Computed values

LiIrMo3O8 (P63mc), temperature: 300 by r2SCAN+U → largest eigenvalue of κ_lat (r2SCAN+U, phonon BTE, T = 300 K) 26.66 W/m-K, r2SCAN+U BTE mean phonon thermal conductivity at room temperature neglecting phonon-isotope scattering 25.19 W/m-K, Γ_4ph/Γ_total of heat-carrying phonons at room temperature (r2SCAN+U, BTE) 1.5 %, mean free path at which the normalized cumulative κph reaches 0.5 at room temperature in r²SCAN+U BTE calculations 148.9 nm, a-axis lattice thermal conductivity κ_lat at room temperature (r2SCAN+U, phonon BTE) 26.66 W/m-K, b-axis κL at room temperature from the phonon BTE with r2SCAN+U 26.66 W/m-K